Ca2SrZn6 (space group P6/mmm)
functional: r²SCAN
CIELAB lightness: 86
CIELAB a* (+ red, − green): 3
CIELAB b* (+ yellow, − blue): 1
C*ab: 3

CaGeO5Si (space group C2/c)
functional: r²SCAN
Fröhlich coupling constant α for electrons: 2.06
electron polaron binding energy Ep: 156 meV
polaronic electron mass: 0.71 mₑ
Fröhlich polaron coupling constant for holes: 5.58
mean polar LO phonon energy: 74 meV

Hf2WZr (space group P4/mmm)
functional: HISS
calculated energy band gap: 0.00 eV

double perovskite La2NaO6Ta
functional: HSE06+BSE
remark: doubtful
Eb^exc of the direct-exciton ground state: 0.974 eV
photon energy of the first optically allowed exciton resonance: 5.097 eV
refractive index n at 589 nm with electron-hole interaction: 2.122

Ag2GeIn2S6 (space group Cc), at 300 kelvin
functional: r²SCAN
cubic-to-harmonic force ratio in percent at classical thermal displacements: 20
percentage contribution of four-phonon processes to the scattering of heat-carrying phonons: 18
percentage contribution of tunneling to thermal conductivity: 23

Sr2Mg3 (space group Cmce)
functional: r²SCAN
imaginary part of the interband dielectric function at 3 eV: 3.8
imaginary part of the interband dielectric function at 5 eV: 1.9

ZrNiBi (space group F-43m)
functional: PBEsol+DMFT at 600 K with a fixed double counting, paramagnetic
calculated paramagnetic-phase band gap from dynamical mean-field theory: 0.0 eV
correlation-induced mass enhancement calculated with DMFT: 1.06
DMFT electronic specific heat coefficient per formula unit: 4.8 mJ/(mol K²)
largest DMFT instantaneous local moment m_inst along the spin quantisation axis: 0.97 μB
largest long-time local moment (z component, paramagnetic DMFT): 0.03 μB

Mg3N2 (space group Ia-3), Bi on Mg's site
functional: the study of a defect in HSE06 (with r2SCAN's lattice and size correction)
deepest defect transition level measured from the nearer of the VBM and CBM (HSE06): 1.00 eV

LaHfO2(AsO4) (space group C2/c)
functional: r2SCAN+rVV10
magnetization M: 0.00 μ_B/atom

Cr2Ni3 (space group I4/mmm), constrained to the Cr2Rh3 lattice
functional: GGA-PBEsol
mean nearest-neighbor separation: 2.557 Å
average distance from the Ni site to its 12 nearest neighbors: 2.626 Å

AlGa2N3 (space group Imm2), at 300 kelvin
functional: r²SCAN
lattice component of thermal conductivity (κl): 130 W/(m·K)
κ_lat without phonon-isotope scattering: 140 W/(m·K)
lattice thermal conductivity at a grain size of 100 nm: 36 W/(m·K)
thermal diffusivity due to phonons: 51 mm²/s
isochoric heat capacity per unit volume: 2.50 MJ/(m³ K)
Cv-weighted anharmonic phonon linewidth as % of frequency: 0.33

GaSe8Ta2V2 (space group Imm2)
functional: r²SCAN
Ga–Se nearest-neighbor distance: 2.42 Å
Ta–Se nearest-neighbor distance: 2.44 Å
V–Se nearest-neighbor distance: 2.54 Å

OPb (space group P2_12_12_1)
functional: r²SCAN
number of electrons in occupied 6s states per Pb atom: 1.7
Pb 6s-band center vs. VBM (occupied states): -5.95 eV
number of electrons in occupied 6p states per Pb atom: 1.2
Pb 6p-band center vs. VBM (occupied states): -2.51 eV
number of electrons in occupied 2p states per O atom: 4.9
O 2p-band center vs. VBM (occupied states): -2.20 eV

Ni5S8 (space group R-3m)
functional: r2SCAN+rVV10
mean atomic volume: 15.2 A^3/atom

CrH6Na3 (space group R-3)
functional: HSE
softest optical mode frequency at q = 0 (negative if unstable): 85.01 1/cm

Ag2BeSiS4 (space group I-4)
functional: r²SCAN
remark: signs depend on the cell's orientation
Pockels tensor component r41: -2.14 pm/V
Pockels tensor component r63: -1.94 pm/V
Pockels tensor component r13: -0.51 pm/V
Pockels tensor component r51: -0.27 pm/V

Ag2AsO4Y (space group P2/m), constrained to the Na2YAsO4 lattice
functional: GGA-PBEsol
reflectance (589 nm): 27.31 %
index of refraction at 589 nm: 2.583
imaginary refractive index (589 nm): 1.173
index of refraction at 193 nm: 2.018
imaginary refractive index (193 nm): 1.403

AgGa3Sr2 (space group Pmm2)
functional: r²SCAN
magnetization M: 0.00 μ_B/atom

Ge3Ru16Sb4Sc2V6Zn (space group R-3m)
functional: r²SCAN
bulk modulus K: 228 GPa

Ag5O5Te (space group C2/m)
functional: r²SCAN
daylight transmittance of a 10 nm film: 72 %
width of the hyperbolic region: 0.69 eV
mean ε2 over 800–2500 nm (interband only, no Drude term): 2.7

Mg7S2Se3Te2 (space group R3m), +2% biaxial strain in the (0001) plane
functional: r²SCAN
E_strained − E_unstrained: 5.788 meV per atom
mean biaxial stress (tension positive): 1.671 GPa

In2Lu2S (space group R-3m), constrained to the Sc2In2S lattice
functional: HISS
calculated energy band gap: 0.00 eV

MnO5V2 (space group Cmcm)
functional: r2SCAN+U shifted to the HSE06 gap
calculated energy difference ΔE (absorption onset minus band gap): 0.03 eV
direct absorption onset at α = 10 μm⁻¹: 2.44 eV
direct optical absorption coefficient α at λ = 589 nm: 0.00 per μm
ideal solar cell efficiency for a 0.5 μm thick absorber with direct absorption only: 19.6 %

ordered Hf0.5Ti0.5S2 (space group I-4)
functional: GLLB-SC
me*: 1.34 mₑ

CrO4Sc (space group C222_1)
functional: r2SCAN+U shifted to the HSE06 gap
calculated energy difference ΔE (absorption onset minus band gap): 0.12 eV
direct absorption onset at α = 10 μm⁻¹: 1.92 eV
direct optical absorption coefficient α at λ = 589 nm: 19 per μm
ideal solar cell efficiency for a 0.5 μm thick absorber with direct absorption only: 20.6 %

Na3PdRh3S8 (space group R-3m)
functional: r²SCAN
calculated energy band gap: 0.70 eV

BaGa(BO3)F2 (space group P63/m), electrons
functional: r2SCAN+SOC
thermoelectric power (TEP) at 900 K with doping of 1e+18 per cubic centimetre: -548 μV K⁻¹
thermoelectric power (TEP) at 900 K with doping of 1e+19 per cubic centimetre: -351 μV K⁻¹
thermoelectric power (TEP) at 900 K with doping of 1e+20 per cubic centimetre: -169 μV K⁻¹

C14H8Mn2N12W (space group P-1)
functional: r2SCAN+rVV10
number of electrons in occupied 2p states per N atom: 3.7
N 2p-band center vs. VBM (occupied states): -4.86 eV
number of electrons in occupied 1s states per H atom: 0.6
H 1s-band center vs. VBM (occupied states): -7.87 eV

amorphous Ca60Al20Ga20
functional: r²SCAN
remark: a learned potential made the glass; this method failed its lab check
total thermal conductivity κ_tot at T = 300 K: 3.03 W/(m·K)
κel(300 K): 2.64 W/(m·K)
κL(300 K): 0.39 W/(m·K)

Cl3CuRb (space group C2/c), (1 0 0) slab, outermost layer RbCl, subsurface Cl, from the bulk band edges
functional: HSE
surface ionization energy: 6.78 eV

IMoNaO6 (space group P2_1)
functional: r²SCAN
energy separation ΔE to the next valence band: 0.23 eV

Ga5InP6 (space group P3m1)
functional: r²SCAN
remark: without LO-TO splitting
highest-frequency Γ mode without LO–TO splitting: 390 1/cm